DFT results

formula  symmetry  case  theory  remark  result
radium iridium oxide Ra₂IrO₅  Pnma  -  HSE06  -  theoretical band gap 1.9 eV
C₁₄H₂₀O₆  P1̄  -  r2SCAN+rVV10 shifted to the HSE06 gap  -  optical absorption edge at 1 μm⁻¹ (direct transitions only) 4.58 eV; theoretical E_onset − E_g 0.11 eV; optical absorption edge at 10 μm⁻¹ (direct transitions only) 4.88 eV; direct contribution to the absorption coefficient at 589 nm 0.00 per μm; maximum theoretical PV efficiency for a 0.5-micrometer-thick absorber (direct absorption only) 0.0 %
C₁₂H₁₁BrN₂O  P1̄  -  r2SCAN+rVV10  -  average electron effective mass 5.60 m0
CaAlPaO5  C2/c  -  r2SCAN  -  hull distance 106 meV atom⁻¹; cohesive energy E_c 6.82 eV per atom; calculated density 5.44 g cm⁻³; E_form (SOC) -3.549 eV per atom
In₂TeSe₂  C2/m  -  r2SCAN with spin–orbit coupling  The undoped crystal's own electrons and holes change the coefficient by 10 μV/K or more up to 10¹⁸ per cm³ at 600 K and up to 10¹⁹ at 900 K, and the second set's often at heavier doping and lower temperature too. Those values, of which some even have their sign reversed, hang on the gap, and on giving electrons and holes the same relaxation time. r2SCAN usually makes a gap too narrow. HSE06 gives these bands a gap of 0.91 eV  intrinsic electrical conductivity divided by the relaxation time at 600 K 0.013 ×10¹⁸ per Ω m s; intrinsic electrical conductivity divided by the relaxation time at 900 K 0.19 ×10¹⁸ per Ω m s
La-Co-In compound La₈CoIn₂  C2/m  -  r2SCAN  -  average Bader charge of La 0.66 e; average Bader charge of Co -1.75 e; average Bader charge of In -1.78 e
Tl2V3Br8  C2/m  -  r2SCAN+U+rVV10  -  hull distance 58 meV atom⁻¹; calculated density 5.01 g cm⁻³; E_form (SOC) -1.051 eV per atom
K₂HfBr₂Cl₄  C2/m  -  r2SCAN+rVV10  -  occupied Cl 3p band center relative to the valence band maximum -1.62 eV
(111) B20 iron monosilicide surface  -  outermost layer half a plane of Fe, subsurface Si  r2SCAN  -  WF 4.5 eV
zinc chromium fluoride ZnCrF₆  R3̄  -  r2SCAN+U  -  shortest Cr–F bond length 1.83 Å; shortest Zn–F bond length 2.02 Å
strontium copper ruthenium oxide Sr₆CuRu₂O₁₂  C2/m  -  r2SCAN  -  average spin moment per Cu atom including induced moments 0.98 μB; average spin moment per Ru atom including induced moments 2.8 μB
(112̄0) InGaNAs surface  R3m  3.7 Å slab  PET-OMat-S (machine-learned potential)  -  surface energy per unit area 0.2 J/m^2